Computed values

At the r²SCAN+rVV10 with HSE06 band edges level, the SrZnF4 (112) (I4_1/a)/Bi4O7 (010) (P-1) interface shows a valence offset (film less substrate) of -4.86 eV and a conduction offset (film less substrate) of 0.71 eV.

According to r²SCAN+rVV10 with HSE06 band edges, the MoS2 (0001) (P6_3/mmc)/RbSmSe2 (0001) (R-3m) interface (remark: 4f levels left out) has a valence offset (film less substrate) of -0.988 eV and a conduction offset (film less substrate) of -2.05 eV.

At the r²SCAN+rVV10 with HSE06 band edges level, the LaFeO3 (100) (Pnma)/LaScO3 (100) (Pnma) interface shows a valence offset (film less substrate) of 0.756 eV and a conduction offset (film less substrate) of -1.42 eV.

At the r²SCAN+rVV10 with HSE06 band edges level, the AlInAs2 (001) (P-4m2) [zincblende (100)]/GaAs (100) (F-43m) interface, lattice match 2 shows a valence offset (film less substrate) of -0.194 eV and a conduction offset (film less substrate) of -0.101 eV.